{"formula": "Ba2RuNbO6", "sg": "Pm-3m", "xc": "DFT (r2SCAN)", "rigidity modulus [GPa]": 98, "modulus of elasticity [GPa]": 249}
{"formula": "tetragonal SrRh4Si3", "sg": "P4/mmm", "xc": "DFT (r2SCAN)", "volume [Å³ per atom]": 17}
{"formula": "hexagonal V4AuC2Sb", "sg": "P-6m2", "xc": "r2SCAN+SOC", "μ_orb of Au (spins ∥ c) [Bohr magnetons]": 0.002, "orbital moment per Au atom (M ∥ a) [Bohr magnetons]": 0.005}
{"formula": "cubic CsCoO2", "sg": "Fd-3m", "xc": "HLE17", "net magnetization [μB per atom]": 1.0}